{"formula": "warwickite MgScO(BO3)", "case": "gap: G0W0, wavelength: 589, thickness: 500", "xc": "G₀W₀@r²SCAN", "theoretical G0W0 band gap to which the spectrum is shifted [eV]": 7.79}